[r2SCAN shifted to the HSE06 gap] Cu2HgCl4 (P-42m): theoretical optical absorption onset relative to Eg = 0.00 eV, absorption threshold for vertical transitions at α = 10 μm⁻¹ = 2.20 eV, absorption coefficient at 589 nm from direct transitions = 8.7 per μm, ideal solar conversion efficiency of a 0.5 micron thick PV cell without phonon-assisted absorption = 31.9 %
[PBEsol] BaCrS2 (P4/nmm), +3% biaxial strain in (001), no Poisson relaxation: strain-induced change in total energy = 19.31 meV/atom, mean biaxial stress (tension positive) = 4.287 GPa
[r2SCAN] KNaPbF6 (P-31c): theoretical minimum direct band gap = 4.57 eV, theoretical Eg (with SOC) = 4.57 eV
[r2SCAN+rVV10] Ge (110) [Fd-3m] grown on CaP (10-10) [P-62m]: ideal work of separation = 1.70 J/m2, shortest interatomic distance across the interface = 2.48 Å, interface dipole (ID) = 2.34 eV
[PBEsol] Ba2NaO3 (Immm): lowest zone-centre optic mode frequency (negative when imaginary) = 34.49 cm^-1
[r2SCAN+rVV10] amorphous silicon boron zirconium oxide (Si0.68B0.2Zr0.12O1.9) (remark: a learned potential made the glass): ρ = 2.416 g/cm3, Young's modulus E = 52.730 GPa, average cation coordination = 3.936, average bond length d_avg = 1.646 Å, formation energy per atom = -2.953 eV atom⁻¹
[r2SCANh] Ba2Sm2ZnMn2FeO10 (P-4m2): volume = 13.2 A^3/atom
[r2SCAN] CaNi3P2 (C2/m): real part of the dielectric constant at a wavelength of 633 nm = -1.9, ε2 at 633 nm = 16
[r2SCAN+rVV10] La4Sb3Te (I4/mmm): DOS(EF) (with SOC) = 0.29 per eV per atom
[r2SCAN + SOC] BiInSe2 (C2/m), electrons (remark: The undoped crystal's own electrons and holes change the coefficient by 10 μV/K or more up to 10²⁰ per cm³ at 300 K, up to 10²⁰ at 600 K and up to 10²⁰ at 900 K, and the second set's often at heavier doping and lower temperature too. Those values, of which some even have their sign reversed, hang on the overlap, and on giving electrons and holes the same relaxation time. r2SCAN can close a real gap. HSE06 gives these bands no gap): Seebeck coefficient α for a doping density of 1e+18/cm³ at 600 K = 28 uV/K, Seebeck coefficient α for a doping density of 1e+19/cm³ at 600 K = 26 uV/K, Seebeck coefficient α for a doping density of 1e+20/cm³ at 600 K = 4 uV/K, Seebeck coefficient α for a doping density of 1e+21/cm³ at 600 K = -35 uV/K
[r2SCAN-L] A15 Cr3Ga: spin moment at the Cr site = 0.00 μB
[HSE06+D3(BJ)] SbSe2 (C2/m), C2 before optimization: theoretical band gap Eg = 1.20 eV